Sc2Pd4Sn3 [P-3m1]
functional: r²SCAN
interband ε2 at 3 eV: 14
interband ε2 at 5 eV: 9.5

CaAu6Ga [P4/mmm]
functional: r²SCAN
interband ε2 at 0.5 eV: 72
interband ε2 at 0.75 eV: 58
interband ε2 at 1 eV: 58
interband ε2 at 1.25 eV: 33
interband ε2 at 1.5 eV: 22
interband ε2 at 2 eV: 12

Rh2IrIn3 [Cmmm]
functional: r²SCAN
interband ε2 at 0.5 eV: 31
interband ε2 at 0.75 eV: 26
interband ε2 at 1 eV: 22
interband ε2 at 1.25 eV: 19
interband ε2 at 1.5 eV: 17
interband ε2 at 2 eV: 16

SrNiSn2 [Pnma]
functional: r²SCAN
interband ε2 at 3 eV: 9.7
interband ε2 at 5 eV: 7.0

LaTaN2 [Pnma]
functional: r²SCAN
interband ε2 at 0.5 eV: 55
interband ε2 at 0.75 eV: 36
interband ε2 at 1 eV: 23
interband ε2 at 1.25 eV: 19
interband ε2 at 1.5 eV: 17
interband ε2 at 2 eV: 10

Pd5CuSb [P4/mmm]
functional: r²SCAN
interband ε2 at 3 eV: 11
interband ε2 at 5 eV: 4.7

ZrRhPt [P6_3/mmc]
functional: r²SCAN
interband ε2 at 0.5 eV: 62
interband ε2 at 0.75 eV: 35
interband ε2 at 1 eV: 20
interband ε2 at 1.25 eV: 20
interband ε2 at 1.5 eV: 18
interband ε2 at 2 eV: 30

TiTaAl [Pnma]
functional: r²SCAN
interband ε2 at 0.5 eV: 50
interband ε2 at 0.75 eV: 48
interband ε2 at 1 eV: 41
interband ε2 at 1.25 eV: 35
interband ε2 at 1.5 eV: 28
interband ε2 at 2 eV: 25

CaMg2In9 [P4/mmm]
functional: r²SCAN
interband ε2 at 0.5 eV: 158
interband ε2 at 0.75 eV: 111
interband ε2 at 1 eV: 81
interband ε2 at 1.25 eV: 50
interband ε2 at 1.5 eV: 32
interband ε2 at 2 eV: 14

FeCoB2 [Pmn21]
functional: r²SCAN
interband ε2 at 3 eV: 12
interband ε2 at 5 eV: 11

ScHfGe4 [Amm2]
functional: r²SCAN
interband ε2 at 0.5 eV: 58
interband ε2 at 0.75 eV: 31
interband ε2 at 1 eV: 36
interband ε2 at 1.25 eV: 38
interband ε2 at 1.5 eV: 33
interband ε2 at 2 eV: 22

Hf3SnC [Cmcm]
functional: r²SCAN
interband ε2 at 3 eV: 16
interband ε2 at 5 eV: 10

PaRuAsH [P4/nmm]
functional: r²SCAN
interband ε2 at 0.5 eV: 26
interband ε2 at 0.75 eV: 24
interband ε2 at 1 eV: 24
interband ε2 at 1.25 eV: 22
interband ε2 at 1.5 eV: 23
interband ε2 at 2 eV: 18

Sc8RuIr2 [C2/m]
functional: r²SCAN
interband ε2 at 3 eV: 14
interband ε2 at 5 eV: 8.7

Ba2RhC2 [P-3m1]
functional: r²SCAN
interband ε2 at 0.5 eV: 13
interband ε2 at 0.75 eV: 3.3
interband ε2 at 1 eV: 1.9
interband ε2 at 1.25 eV: 2.1
interband ε2 at 1.5 eV: 4.6
interband ε2 at 2 eV: 6.7

YSc4Se5 [Immm]
functional: r²SCAN
interband ε2 at 0.5 eV: 7.6
interband ε2 at 0.75 eV: 3.6
interband ε2 at 1 eV: 2.7
interband ε2 at 1.25 eV: 2.4
interband ε2 at 1.5 eV: 2.4
interband ε2 at 2 eV: 2.2